{"compound": "amorphous Ge25Sb25Te26Se24", "method": "a learned potential", "specific mass [g/cc]": 5.364, "number density n [atoms/nm³]": 32.07, "average coordination number": 3.008}
{"compound": "γ-BaAlF5", "space_group": "P21", "method": "r²SCAN+rVV10", "volumetric mass density [g/cc]": 4.69, "energy relative to competing phases [meV/atom]": 9, "E_coh [eV/atom]": 5.58, "experiment": "BaAlF5 (α, orthorhombic, P212121): density = 4.53 g/cm³ (powder)"}
{"compound": "Cd2SeTe", "space_group": "Pna2_1", "method": "r²SCAN+rVV10", "volumetric mass density [g/cc]": 5.71, "energy relative to competing phases [meV/atom]": 7, "E_coh [eV/atom]": 2.58}
{"compound": "Be4C3N8Si", "space_group": "C2", "method": "r2SCAN", "volumetric mass density [g/cc]": 2.224, "average nearest-neighbor distance ⟨d_NN⟩ [Å]": 1.376, "unit-cell parameter a [Å]": 9.217, "unit cell dimension b [Å]": 7.357, "lattice parameter c [Å]": 5.073, "β (conventional cell) [degrees]": 112.9}
{"compound": "Sc3NbCo8", "space_group": "R3m", "method": "r2SCAN", "volumetric mass density [g/cc]": 7.22}
{"compound": "B4InNP4", "space_group": "R3m", "method": "r2SCAN", "volumetric mass density [g/cc]": 3.917, "average nearest-neighbor distance ⟨d_NN⟩ [Å]": 1.899, "unit-cell parameter a [Å]": 3.270, "lattice parameter c [Å]": 40.66, "average first-shell bond length around the P site [Å]": 1.992}
{"compound": "zirconium(IV) carbonate", "space_group": "Amm2", "method": "r²SCAN+rVV10", "volumetric mass density [g/cc]": 2.87, "E_coh [eV/atom]": 6.39}
{"compound": "MnPd6Tl", "space_group": "I4mm", "method": "r2SCAN", "volumetric mass density [g/cc]": 11.83, "energy relative to competing phases [meV/atom]": 14, "E_coh [eV/atom]": 4.02, "DOS at the Fermi level [per eV per atom]": 0.67}
{"compound": "AsBaBr2SbSr3", "space_group": "Pm", "method": "r2SCAN", "volumetric mass density [g/cc]": 4.287, "average nearest-neighbor distance ⟨d_NN⟩ [Å]": 3.184, "unit-cell parameter a [Å]": 8.022, "unit cell dimension b [Å]": 4.721, "lattice parameter c [Å]": 8.315, "β (conventional cell) [degrees]": 111.4}
{"compound": "BaCeO6SrZr", "space_group": "P-1", "method": "r2SCAN", "volumetric mass density [g/cc]": 5.92, "energy relative to competing phases [meV/atom]": 37, "E_coh [eV/atom]": 6.54}
{"compound": "Co2Ru3Si5", "space_group": "R-3m", "method": "PBEsol", "volumetric mass density [g/cc]": 7.930, "average nearest-neighbor distance ⟨d_NN⟩ [Å]": 2.461, "unit-cell parameter a [Å]": 4.045, "lattice parameter c [Å]": 24.89, "average first-shell bond length around the Si site [Å]": 2.570}
{"compound": "Ga2O5Ti", "space_group": "Pnma", "method": "r2SCAN", "volumetric mass density [g/cc]": 5.40, "energy relative to competing phases [meV/atom]": 178, "E_coh [eV/atom]": 5.44}
{"compound": "Sb7PS12", "space_group": "Pm", "method": "r²SCAN+D3(BJ)", "volumetric mass density [g/cc]": 4.386, "average nearest-neighbor distance ⟨d_NN⟩ [Å]": 2.455, "unit-cell parameter a [Å]": 11.20, "unit cell dimension b [Å]": 3.772, "lattice parameter c [Å]": 11.37, "β (conventional cell) [degrees]": 90.33}
{"compound": "NaCl-type calcium selenide", "method": "r²SCAN+rVV10", "volumetric mass density [g/cc]": 3.83, "energy relative to competing phases [meV/atom]": -394, "E_coh [eV/atom]": 4.79, "experiment": "density = 3.82 g/cm³, cohesive energy = 4.14 eV per atom (298 K)"}
{"compound": "N2Ta3", "space_group": "R-3c", "method": "r2SCAN", "volumetric mass density [g/cc]": 15.45, "energy relative to competing phases [meV/atom]": 101, "E_coh [eV/atom]": 7.75, "DOS at the Fermi level [per eV per atom]": 0.45}
{"compound": "non-crystalline As12Te50Se38", "method": "r²SCAN+rVV10", "remark": "a learned potential made the glass", "specific mass [g/cc]": 5.18}